Crystal; Symmetry; Method; Result
platinum silicide; P63mc, hexagonal; AM05; "volume of the unit cell 75.41 Å³; number of atoms in the cell 4; volume per atom 18.85 Å³"
cubic perovskite strontium ferrate(IV); Pm-3m, cubic; DFT-r2SCAN; "volume of the unit cell 56.05 Å³; number of atoms in the cell 5"
B1 yttrium nitride; -; DFT (LDA); volume of the unit cell (8 atoms) 111.3 Å³
TiTa3NbC5; R3m, rhombohedral; DFT-PBEsol; "volume of the unit cell (hexagonal axes) 323.4 Å³; number of atoms in the cell 30; volume per atom 10.78 Å³"